Calculated properties

r2SCAN meta-GGA run on MgCu2Al (Fm-3m) finished: rigidity modulus = 56.0 GPa, Young's modulus = 143 GPa, lateral contraction ratio ν = 0.28, density ρ = 5.37 g/cm^3, hydrostatic bulk modulus = 107 GPa, Ranganathan–Ostoja-Starzewski anisotropy index = 2.0
r2SCAN + spin-orbit coupling run on beta-TeI (remark: The undoped crystal's own electrons and holes change the coefficient by 10 μV/K or more up to 10¹⁸ per cm³ at 600 K and up to 10¹⁹ at 900 K, and the second set's often at heavier doping and lower temperature too. Those values, of which some even have their sign reversed, hang on the gap, and on giving electrons and holes the same relaxation time. r2SCAN usually makes a gap too narrow) finished: undoped Seebeck coefficient along the best-conducting direction at 600 K = -580 uV/K, undoped Seebeck coefficient along the best-conducting direction at 900 K = -407 uV/K, Seebeck coefficient S of the undoped material at 600 K along the axis of second-highest conductivity = -314 uV/K, Seebeck coefficient S of the undoped material at 900 K along the axis of second-highest conductivity = -261 uV/K, Seebeck coefficient α without doping (third most conductive axis, T = 600 K) = 726 uV/K, Seebeck coefficient α without doping (third most conductive axis, T = 900 K) = 520 uV/K